Computed values

HSE run on NbO2 (Pbca) finished: computed minimum vertical gap between the valence and conduction bands = 0.33 eV
r²SCAN+rVV10 run on C₉H₁₈CoN₃OS₂ (P-1) finished: computed minimum vertical gap between the valence and conduction bands = 1.48 eV
r²SCAN+rVV10 run on RbAgTeCl6 (P312) finished: computed minimum vertical gap between the valence and conduction bands = 2.73 eV, computed band gap with SOC = 2.34 eV
GW (G0W0 from HSE06) run on PtSiSb (Pbca) finished: computed minimum vertical gap between the valence and conduction bands = 0.57 eV, QP weight at the VBM = 0.80, Z factor at the conduction band edge = 0.79, computed Eg^dir (with SOC) = 0.58 eV
HSE run on BeSeO₄·4H₂O (Cmce) finished: computed minimum vertical gap between the valence and conduction bands = 6.34 eV, computed band gap with SOC = 6.34 eV
HSE run on ZnBeSe2 (Pmc21) finished: computed minimum vertical gap between the valence and conduction bands = 3.47 eV, computed band gap with SOC = 3.39 eV
HSE run on Tl₅AtCl₄ (C2/m) finished: computed minimum vertical gap between the valence and conduction bands = 2.76 eV, computed band gap with SOC = 2.18 eV, computed Eg^dir (with SOC) = 2.23 eV
r²SCAN+rVV10 run on RbMgBrCl₂ (P4/mmm) finished: computed minimum vertical gap between the valence and conduction bands = 4.99 eV